compound	space group	system	functional	remark	result	expt.
Ba3Zn2In2	C2/m	-	r²SCAN	-	modulus of rigidity (G) 11.4 GPa; modulus of elasticity 29.7 GPa; Poisson ratio 0.30; density 5.19 g cm⁻³; bulk modulus of elasticity 23.9 GPa; universal anisotropy index A^U 1.6	-
BaMg3Pt	Pm-3m	-	r²SCAN	-	spontaneous magnetization 0.030 T; spin polarization P at the Fermi energy 49 %	-
LiNbO3-type magnesium metastannate	-	-	PBEsol	-	formation energy from the elements -2.20 eV per atom	-
non-crystalline 78SnO2-22Ga2O3 (mol%)	-	-	r2SCAN+rVV10	a learned potential made the glass	Cahill–Pohl κ_min at 300 K 1.0 W m⁻¹ K⁻¹; Cahill–Pohl κ_min in the high-temperature limit 1.1 W m⁻¹ K⁻¹; longitudinal sound velocity v_l 5.37 km/s; transverse acoustic velocity 2.82 km/s	-
TlCuZrTe2S	Cmcm	-	r2SCAN+rVV10	-	NN Cu–S separation 2.32 Å; NN Cu–Te separation 2.59 Å; NN Zr–S separation 2.65 Å; NN Tl–S separation 3.28 Å	-
YbNiGe	Pnma	-	r²SCAN	-	electric field gradient (EFG) V_zz at nickel nuclei 3.06 ×10²¹ V/m²; η of the EFG at Ni 0.17; Ni quadrupolar coupling magnitude 12.0 MHz; highest Ni NQR frequency 6.02 MHz; electric field gradient (EFG) V_zz at germanium nuclei 5.87 ×10²¹ V/m²; η of the EFG at Ge 0.32	-
HfGa2	Imma	-	r²SCAN	-	5d-projected local density of states at the Fermi level per eV per hafnium atom 0.34; 4s-projected local density of states at the Fermi level per eV per gallium atom 0.012; 4p-projected local density of states at the Fermi level per eV per gallium atom 0.076	-
a-Fe56Nb20B13Ga11	-	-	r²SCAN	a learned potential made the glass; this method failed its lab check	κ_ph at 300 K 0.74 W m⁻¹ K⁻¹	-
Al2VO(BO3)2	R32	-	HSE06	-	ion-clamped dielectric constant 2.57; refr. index 1.60; double refraction 0.105; normal-incidence reflectivity from ε_∞ 0.054; electronic polarisability 11.8 Å³ per formula unit	-
In3AsS3	Cm	at 600 K	r2SCAN+rVV10	-	κ_L,a 0.91 W m⁻¹ K⁻¹; κ_ph ∥ b 1.4 W m⁻¹ K⁻¹; lattice thermal conductivity along [001] 0.71 W m⁻¹ K⁻¹	-
La2NiTe	R-3m	-	r²SCAN	-	volume 29.9 Å3/atom	-
orthorhombic potassium tetrafluoroborate	-	-	r²SCAN	-	distance to the convex hull 0.0 meV per atom; cohesive energy E_c 5.01 eV per atom; density 2.60 g cm⁻³	density = 2.505 g/cm³ (293 K)
AlBS3	Cmc2_1	-	r2SCAN+rVV10	-	rms displacement u_rms of S along [100] at T = 298 K 0.077 Å; b-axis RMS displacement of S at 298 K 0.092 Å; square root of the c-axis mean-square displacement (MSD) of S at 298 K 0.077 Å	-
hexagonal lanthanum(0001)/thallium chloride (110) junction	-	-	r2SCAN+rVV10	-	shortest nearest-neighbor distance across the interface 2.80 Å	-
CsLiPu2F8	P2/m	-	r²SCAN	-	magnetization M 0.83 μ_B/atom	-
fergusonite lutetium tantalate	C2/c	Ta self-interstitial	HSE06	-	transition level ε(+3/+5) measured from the VBM 3.16 eV; transition level ε(+3/+5) measured down from the CBM 2.56 eV; transition level ε(+2/+3) measured from the VBM 3.59 eV; transition level ε(+2/+3) measured down from the CBM 2.13 eV; transition level ε(+1/+2) measured from the VBM 3.63 eV; transition level ε(+1/+2) measured down from the CBM 2.09 eV	-